{"compound": "VGaIn₂O₆", "space_group": "R3", "method": "r2SCAN+U", "bulk over shear modulus": 2.96, "longitudinal sound speed [km/s]": 6.46, "transverse sound speed [km/s]": 3.12, "mean sound speed [km/s]": 3.50, "Debye temperature [K]": 467, "minimum lattice thermal conductivity [W/(m K)]": 1.4}
{"compound": "oP10-CrB₄", "system": "neutral B monovacancy, site 4g at 0.23 0.68 0, B-rich", "method": "DFT-r2SCAN", "unrelaxed formation energy [eV]": 2.88, "change of net moment [μB]": 0.0}